Task: estimate the r2SCAN+U+rVV10 result for ordered VBr<sub>1.5</sub>Cl<sub>0.5</sub> (C2/m).
Answer: E<sub>hull</sub> 6 meV per atom and ρ<sub>calc</sub> 4.19 g/cm3

Q: What does r²SCAN give for Ga1 Li5 O4 (Pmmn)?
A: The E<sub>hull</sub> is 11 meV per atom, the atomisation energy per atom is 4.30 eV/atom and the ρ<sub>calc</sub> is 2.94 g/cm3.

Task: estimate the r²SCAN result for M′-type SmTaO<sub>4</sub> (remark: 4f levels left out).
Answer: E<sub>hull</sub> 0.0 meV per atom, ρ<sub>calc</sub> 8.52 g/cm3 and E<sub>form</sub> (SOC) -3.518 eV/atom
When SmTaO4 (C2/c) is measured, the density is 8.55 g/cm³ (X-ray diffraction).

Q: What does r²SCAN give for Ag1 Li2 O12 P4 (P-1)?
A: The E<sub>hull</sub> is 0.0 meV per atom, the atomisation energy per atom is 4.97 eV/atom and the ρ<sub>calc</sub> is 3.08 g/cm3.

Q: What does r²SCAN give for ordered Cs<sub>1.5</sub>Rb<sub>0.5</sub>CrO<sub>4</sub> (P-3m1)?
A: The E<sub>hull</sub> is 16 meV per atom, the atomisation energy per atom is 4.47 eV/atom and the ρ<sub>calc</sub> is 4.03 g/cm3.

Task: estimate the r2SCAN+rVV10 result for C<sub>7</sub>H<sub>10</sub>N<sub>2</sub>O<sub>2</sub> (P-1).
Answer: E<sub>hull</sub> 112 meV per atom, atomisation energy per atom 4.75 eV/atom and ρ<sub>calc</sub> 1.50 g/cm3

Q: What does r²SCAN give for Bi2 O9 Pb1 Ta2 (Cmcm)?
A: The E<sub>hull</sub> is 12 meV per atom, the atomisation energy per atom is 5.75 eV/atom, the ρ<sub>calc</sub> is 9.74 g/cm3 and the E<sub>form</sub> (SOC) is -2.161 eV/atom.

Q: What does r2SCAN+rVV10 give for Ba6TeSe2S3 (C2/m)?
A: The E<sub>hull</sub> is 21 meV per atom, the atomisation energy per atom is 4.89 eV/atom, the ρ<sub>calc</sub> is 4.71 g/cm3 and the E<sub>form</sub> (SOC) is -2.353 eV/atom.

Q: What does r²SCAN give for As1 Ga3 O7 (R3m)?
A: The E<sub>hull</sub> is 16 meV per atom, the atomisation energy per atom is 4.68 eV/atom and the ρ<sub>calc</sub> is 5.18 g/cm3.

Q: What does r²SCAN give for O8 Ru3 Sr2 (C2/m)?
A: The E<sub>hull</sub> is 39 meV per atom, the atomisation energy per atom is 5.29 eV/atom and the ρ<sub>calc</sub> is 5.60 g/cm3.

Q: What does r²SCAN give for H2 I1 Na3 (Immm)?
A: The E<sub>hull</sub> is 23 meV per atom, the atomisation energy per atom is 2.19 eV/atom, the ρ<sub>calc</sub> is 2.69 g/cm3 and the E<sub>form</sub> (SOC) is -0.658 eV/atom.

Q: What does r2SCAN+U give for RbNa2UCl6 (R3)?
A: The E<sub>hull</sub> is 42 meV per atom and the ρ<sub>calc</sub> is 3.23 g/cm3.